[r2SCAN meta-GGA] ReGe2 (rhenium germanide) (C2/m): energy above hull (E_hull) = 34 meV/atom, cohesive energy per atom = 5.07 eV per atom, DOS at the Fermi level = 0.38 per eV per atom, unenhanced Sommerfeld coefficient γ = 2.70 mJ/(mol K²), D_calc = 11.4 g/cm³, formation energy with SOC = 0.055 eV per atom [observed: ReGe2 (phase not stated): formation enthalpy -8.37 kJ/mol (vapor-tension measurements)]
[r2SCAN meta-GGA] intermetallic MgTiAgAu (F-43m): energy above hull (E_hull) = 91 meV/atom, cohesive energy per atom = 3.46 eV per atom, DOS at the Fermi level = 0.56 per eV per atom, unenhanced Sommerfeld coefficient γ = 5.28 mJ/(mol K²), D_calc = 9.13 g/cm³, formation energy with SOC = -0.305 eV per atom
[r2SCAN meta-GGA] CaV2Ir2 (I4/mmm): energy above hull (E_hull) = 42 meV/atom, cohesive energy per atom = 5.64 eV per atom, DOS at the Fermi level = 0.57 per eV per atom, unenhanced Sommerfeld coefficient γ = 6.75 mJ/(mol K²), D_calc = 9.61 g/cm³, formation energy with SOC = -0.507 eV per atom
[r2SCAN meta-GGA] CrFeB3 (chromium iron boride) (Cmcm): energy above hull (E_hull) = 9 meV/atom, cohesive energy per atom = 5.65 eV per atom, DOS at the Fermi level = 0.30 per eV per atom, unenhanced Sommerfeld coefficient γ = 3.50 mJ/(mol K²), D_calc = 5.94 g/cm³
[r2SCAN meta-GGA] La3Pd4Pt2Si6 (P4mm): energy above hull (E_hull) = 9 meV/atom, cohesive energy per atom = 5.55 eV per atom, DOS at the Fermi level = 0.49 per eV per atom, unenhanced Sommerfeld coefficient γ = 17.4 mJ/(mol K²), D_calc = 8.46 g/cm³, formation energy with SOC = -1.046 eV per atom
[r2SCAN meta-GGA] intermetallic TiNb3Mo (Cm): energy above hull (E_hull) = 27 meV/atom, cohesive energy per atom = 5.96 eV per atom, DOS at the Fermi level = 1.12 per eV per atom, unenhanced Sommerfeld coefficient γ = 13.15 mJ/(mol K²), D_calc = 8.14 g/cm³
[r2SCAN meta-GGA] intermetallic LuAg2 (I4/mmm): energy above hull (E_hull) = 0.0 meV/atom, cohesive energy per atom = 3.67 eV per atom, DOS at the Fermi level = 0.32 per eV per atom, unenhanced Sommerfeld coefficient γ = 2.28 mJ/(mol K²), D_calc = 10.78 g/cm³
[r2SCAN meta-GGA] Ta2Nb4W (P-1): energy above hull (E_hull) = 23 meV/atom, cohesive energy per atom = 7.10 eV per atom, DOS at the Fermi level = 1.14 per eV per atom, unenhanced Sommerfeld coefficient γ = 18.76 mJ/(mol K²), D_calc = 12.33 g/cm³, formation energy with SOC = -0.009 eV per atom
[r2SCAN meta-GGA] intermetallic Sc5Co2In4 (Pbam): energy above hull (E_hull) = 2 meV/atom, cohesive energy per atom = 4.05 eV per atom, DOS at the Fermi level = 0.48 per eV per atom, unenhanced Sommerfeld coefficient γ = 12.4 mJ/(mol K²), D_calc = 6.13 g/cm³
[r2SCAN meta-GGA] intermetallic Ca4Ni (Pm-3m): energy above hull (E_hull) = 48 meV/atom, cohesive energy per atom = 2.60 eV per atom, DOS at the Fermi level = 0.65 per eV per atom, unenhanced Sommerfeld coefficient γ = 7.60 mJ/(mol K²), D_calc = 2.10 g/cm³
[r2SCAN meta-GGA] FeAu5 (C2/m): energy above hull (E_hull) = 56 meV/atom, cohesive energy per atom = 3.57 eV per atom, DOS at the Fermi level = 0.41 per eV per atom, unenhanced Sommerfeld coefficient γ = 5.76 mJ/(mol K²), D_calc = 17.02 g/cm³, formation energy with SOC = 0.047 eV per atom
[r2SCAN meta-GGA] Ta3V3Sb2 (tantalum vanadium antimonide) (R32): energy above hull (E_hull) = 25 meV/atom, cohesive energy per atom = 5.57 eV per atom, DOS at the Fermi level = 0.39 per eV per atom, unenhanced Sommerfeld coefficient γ = 7.44 mJ/(mol K²), D_calc = 11.73 g/cm³, formation energy with SOC = -0.197 eV per atom
[r2SCAN meta-GGA] Ge1 Ni4 Si1 (P4mm): energy above hull (E_hull) = 56 meV/atom, cohesive energy per atom = 4.88 eV per atom, DOS at the Fermi level = 0.20 per eV per atom, unenhanced Sommerfeld coefficient γ = 2.88 mJ/(mol K²), D_calc = 7.96 g/cm³
[r2SCAN meta-GGA] Ti3Bi (Cmcm): energy above hull (E_hull) = 37 meV/atom, cohesive energy per atom = 4.24 eV per atom, DOS at the Fermi level = 0.89 per eV per atom, unenhanced Sommerfeld coefficient γ = 8.40 mJ/(mol K²), formation energy with SOC = -0.119 eV per atom
[r2SCAN meta-GGA] intermetallic TiFe6Al (P4/mmm): energy above hull (E_hull) = 69 meV/atom, cohesive energy per atom = 4.64 eV per atom, DOS at the Fermi level = 0.43 per eV per atom, unenhanced Sommerfeld coefficient γ = 8.08 mJ/(mol K²), D_calc = 6.88 g/cm³
[r2SCAN meta-GGA] intermetallic LaCu5Ga2 (Immm): energy above hull (E_hull) = 103 meV/atom, cohesive energy per atom = 3.84 eV per atom, DOS at the Fermi level = 0.42 per eV per atom, unenhanced Sommerfeld coefficient γ = 8.00 mJ/(mol K²), D_calc = 7.69 g/cm³
[r2SCAN meta-GGA] La5Ir2Ge (lanthanum iridium germanide) (I4/mcm): energy above hull (E_hull) = 27 meV/atom, cohesive energy per atom = 5.49 eV per atom, DOS at the Fermi level = 0.84 per eV per atom, unenhanced Sommerfeld coefficient γ = 15.76 mJ/(mol K²), D_calc = 8.66 g/cm³, formation energy with SOC = -0.759 eV per atom
[r2SCAN meta-GGA] intermetallic La2IrPd3Ga4 (P-4m2): energy above hull (E_hull) = 3 meV/atom, cohesive energy per atom = 4.72 eV per atom, DOS at the Fermi level = 0.64 per eV per atom, unenhanced Sommerfeld coefficient γ = 15.1 mJ/(mol K²), D_calc = 9.17 g/cm³, formation energy with SOC = -0.852 eV per atom
[r2SCAN meta-GGA] intermetallic La3Rh2Zn (P4/mmm): energy above hull (E_hull) = 102 meV/atom, cohesive energy per atom = 4.59 eV per atom, DOS at the Fermi level = 0.59 per eV per atom, unenhanced Sommerfeld coefficient γ = 8.40 mJ/(mol K²), D_calc = 7.90 g/cm³
[r2SCAN meta-GGA] intermetallic Ag5InSn (P4/mmm): energy above hull (E_hull) = 97 meV/atom, cohesive energy per atom = 2.80 eV per atom, DOS at the Fermi level = 0.34 per eV per atom, unenhanced Sommerfeld coefficient γ = 5.53 mJ/(mol K²), D_calc = 9.06 g/cm³, formation energy with SOC = 0.063 eV per atom
[r2SCAN meta-GGA] Bi1 O8 Sc2 Te1 (Cmmm): energy above hull (E_hull) = 72 meV/atom, cohesive energy per atom = 5.18 eV per atom, DOS at the Fermi level = 0.10 per eV per atom, unenhanced Sommerfeld coefficient γ = 2.8 mJ/(mol K²), D_calc = 6.08 g/cm³, formation energy with SOC = -2.184 eV per atom
[r2SCAN meta-GGA] YbCo2Ge2 (ytterbium cobalt germanide) (I4/mmm): energy above hull (E_hull) = 0.0 meV/atom, cohesive energy per atom = 4.32 eV per atom, DOS at the Fermi level = 0.62 per eV per atom, unenhanced Sommerfeld coefficient γ = 7.35 mJ/(mol K²), D_calc = 9.32 g/cm³, formation energy with SOC = -0.484 eV per atom
[r2SCAN meta-GGA] Sc2CuGe2 (scandium copper germanide) (P4/mbm): energy above hull (E_hull) = 93 meV/atom, cohesive energy per atom = 4.63 eV per atom, DOS at the Fermi level = 0.49 per eV per atom, unenhanced Sommerfeld coefficient γ = 5.75 mJ/(mol K²), D_calc = 5.67 g/cm³
[r2SCAN meta-GGA] Ti2Ni9Ge (titanium nickel germanide) (P4/mmm): energy above hull (E_hull) = 2 meV/atom, cohesive energy per atom = 4.98 eV per atom, DOS at the Fermi level = 0.20 per eV per atom, unenhanced Sommerfeld coefficient γ = 5.5 mJ/(mol K²), D_calc = 8.56 g/cm³